BaNiRuO6 in C2 | r2SCAN+U | energy above hull (E_hull): 85 meV atom⁻¹ | mass density: 5.13 g/cm^3
Sr2BiMnS5 in Cmc21 | DFT (r2SCAN) | energy above hull (E_hull): 50 meV atom⁻¹ | energy of cohesion: 4.08 eV/atom | mass density: 4.50 g/cm^3 | ΔHf (incl. SOC): -1.389 eV/atom
CdVO3 in Pnma | r2SCAN+U | energy above hull (E_hull): 0.0 meV atom⁻¹ | mass density: 5.22 g/cm^3
KPuSnF6 in P3 | r2SCAN+U | energy above hull (E_hull): 62 meV atom⁻¹ | mass density: 6.17 g/cm^3
GeAs4Te7 in P-3m1 | r2SCAN+rVV10 | energy above hull (E_hull): 21 meV atom⁻¹ | energy of cohesion: 2.82 eV/atom | mass density: 6.30 g/cm^3 | ΔHf (incl. SOC): 0.007 eV/atom
barium dodecahydro-closo-dodecaborate in P31c | DFT (r2SCAN) | energy above hull (E_hull): 0.0 meV atom⁻¹ | energy of cohesion: 4.58 eV/atom | mass density: 1.71 g/cm^3
Na3Y2UTe6 in C2/m | r2SCAN+rVV10 | energy above hull (E_hull): 2 meV atom⁻¹ | energy of cohesion: 4.19 eV/atom | mass density: 5.45 g/cm^3 | ΔHf (incl. SOC): -1.417 eV/atom
Ba2YbPuO6 in C2/m | DFT (r2SCAN) | energy above hull (E_hull): 0.0 meV atom⁻¹ | energy of cohesion: 5.91 eV/atom | mass density: 8.19 g/cm^3
Ti2CoRhAs2 in Pm | DFT (r2SCAN) | energy above hull (E_hull): 17 meV atom⁻¹ | energy of cohesion: 5.13 eV/atom | mass density: 7.24 g/cm^3
NaGdGe2O6 in C2/c | DFT (r2SCAN) | energy above hull (E_hull): 20 meV atom⁻¹ | energy of cohesion: 5.37 eV/atom | mass density: 5.02 g/cm^3
Ag2Se in Cmcm | DFT (r2SCAN) | energy above hull (E_hull): 18 meV atom⁻¹ | energy of cohesion: 2.87 eV/atom | mass density: 7.12 g/cm^3; vs measured: Ag2Se (P212121): cohesive energy 2.91 eV per atom (heats of formation); Ag2Se (naumannite, P212121): density 8.24 g/cm³ (calculated from X-ray cell)
TlPbNpBr6 in P-31c | r2SCAN+U | energy above hull (E_hull): 38 meV atom⁻¹ | mass density: 5.21 g/cm^3
cubic ruthenium tetroxide | r2SCAN+rVV10 | energy above hull (E_hull): 88 meV atom⁻¹ | energy of cohesion: 4.30 eV/atom | mass density: 3.82 g/cm^3; vs measured: RuO4 (brown): density 3.29 g/cm³
GaSbO3 in Pcca | DFT (r2SCAN) | energy above hull (E_hull): 66 meV atom⁻¹ | energy of cohesion: 4.46 eV/atom | mass density: 5.94 g/cm^3 | ΔHf (incl. SOC): -1.674 eV/atom
NaBaAlS3 in Pnma | DFT (r2SCAN) | energy above hull (E_hull): 0.0 meV atom⁻¹ | energy of cohesion: 4.39 eV/atom | mass density: 3.13 g/cm^3
C12H8Hg2I4N6 in P-1 | r2SCAN+rVV10 | energy above hull (E_hull): 293 meV atom⁻¹ | energy of cohesion: 4.54 eV/atom | mass density: 3.88 g/cm^3 | ΔHf (incl. SOC): 0.064 eV/atom
Ba2LaBiO6 in I4/m | DFT (r2SCAN) | energy above hull (E_hull): 0.0 meV atom⁻¹ | energy of cohesion: 5.33 eV/atom | mass density: 7.00 g/cm^3 | ΔHf (incl. SOC): -2.550 eV/atom
Zn2Te2O7 in P1 | DFT (r2SCAN) | energy above hull (E_hull): 85 meV atom⁻¹ | energy of cohesion: 3.70 eV/atom | mass density: 5.61 g/cm^3 | ΔHf (incl. SOC): -1.204 eV/atom
GaAlN2 in I-42d | DFT (r2SCAN) | energy above hull (E_hull): 14 meV atom⁻¹ | energy of cohesion: 5.13 eV/atom | mass density: 4.75 g/cm^3
K3Np3HfS8 in R-3m | r2SCAN+rVV10 | energy above hull (E_hull): 9 meV atom⁻¹ | energy of cohesion: 5.17 eV/atom | mass density: 5.06 g/cm^3 | ΔHf (incl. SOC): -1.847 eV/atom
Fr4CdNi3F12 in R-3m | r2SCAN+U | energy above hull (E_hull): 0.0 meV atom⁻¹ | mass density: 6.76 g/cm^3 | ΔHf (incl. SOC): -2.616 eV/atom
CsMgMoCl6 in P312 | r2SCAN+U+rVV10 | energy above hull (E_hull): 29 meV atom⁻¹ | mass density: 2.78 g/cm^3
SmBiNi2O6 in R3 | r2SCAN+U (remark: 4f levels left out) | energy above hull (E_hull): 41 meV atom⁻¹ | mass density: 7.86 g/cm^3 | non-4f contribution to the total magnetic moment: 0.00 μB per formula unit | ΔHf (incl. SOC): -1.779 eV/atom
Cs2Na2P2Se6 in C2/m | r2SCAN+rVV10 | energy above hull (E_hull): 50 meV atom⁻¹ | energy of cohesion: 3.14 eV/atom | mass density: 3.57 g/cm^3